Calculated properties

crystal; symmetry; case; theory; remark; result; experimental value
moncheite (PtTe2); -; -; optB86b-vdW; -; "density 9.96 g/cm^3; energy above the lowest-energy combination of other phases -72 meV per atom; density of states at the Fermi energy 0.46 per eV per atom"; density = 9.8 g/cm³ (CdI2 type, single crystal, slightly Pt-deficient, trace S, hydrostatic weighing)
HfTiSnS6; R-3; R-3 order with 100% unlike pairs; HSE06+D3; -; "density 4.498 g/cm^3; mean nearest-neighbor separation 2.460 Å; unit-cell edge length a 6.172 Å; c lattice constant 36.08 Å"; -
VMnFe2; F-43m; -; r2SCAN meta-GGA; -; "density 7.34 g/cm^3; energy above the lowest-energy combination of other phases 64 meV per atom; atomisation energy per atom 4.36 eV/atom; density of states at the Fermi energy 0.64 per eV per atom"; -
Ca2TeO5; Pnma; -; r2SCAN meta-GGA; -; "density 4.64 g/cm^3; energy above the lowest-energy combination of other phases 82 meV per atom; atomisation energy per atom 4.88 eV/atom"; -
Lu2Se3; R-3c; -; r2SCAN meta-GGA; -; "density 7.210 g/cm^3; mean nearest-neighbor separation 2.772 Å; unit-cell edge length a 7.005 Å; c lattice constant 19.08 Å; average Lu-site bond length (6 nearest neighbors) 2.805 Å"; -
GeBr2; Pnma; -; r2SCAN+rVV10; -; "density 3.92 g/cm^3; energy above the lowest-energy combination of other phases 8 meV per atom; atomisation energy per atom 2.90 eV/atom"; -
LiCdTeBr; Pmn21; -; r2SCAN meta-GGA; -; "density 4.34 g/cm^3; energy above the lowest-energy combination of other phases 84 meV per atom; atomisation energy per atom 2.63 eV/atom"; -
amorphous silicon lanthanum oxide (La/(Si+La) = 0.4); -; -; r2SCAN+rVV10; a learned potential made the glass; "density 4.252 g/cm^3; modulus of elasticity in tension 69.821 GPa; cation coordination number (mean) 5.348; average bond length d_avg 2.123 Å; formation energy per atom (E_form) -3.320 eV/atom"; -
Ta3SiBi2; C2/m; -; r2SCAN+rVV10; -; "density 11.77 g/cm^3; energy above the lowest-energy combination of other phases 110 meV per atom; atomisation energy per atom 6.04 eV/atom; density of states at the Fermi energy 0.46 per eV per atom"; -
amorphous silicon magnesium calcium oxide (Mg/(Si+Mg+Ca) = 0.19, Ca/(Si+Mg+Ca) = 0.06); -; -; r2SCAN+rVV10; a learned potential made the glass; "density 2.449 g/cm^3; modulus of elasticity in tension 68.010 GPa; cation coordination number (mean) 4.176; average bond length d_avg 1.763 Å; formation energy per atom (E_form) -2.985 eV/atom"; -
NaSr2Y2AsS4; C2/m; -; r2SCAN meta-GGA; -; "density 3.83 g/cm^3; energy above the lowest-energy combination of other phases 70 meV per atom; atomisation energy per atom 4.90 eV/atom"; -
YAg; Cmcm; -; r2SCAN meta-GGA; -; "density 6.631 g/cm^3; mean nearest-neighbor separation 3.017 Å; unit-cell edge length a 3.742 Å; unit-cell parameter b 10.99 Å; c lattice constant 4.793 Å; average Ag-site bond length (9 nearest neighbors) 3.066 Å"; -
Ca5V3O13; P-1; -; r2SCAN+U; -; "density 3.32 g/cm^3; energy above the lowest-energy combination of other phases -12 meV per atom"; -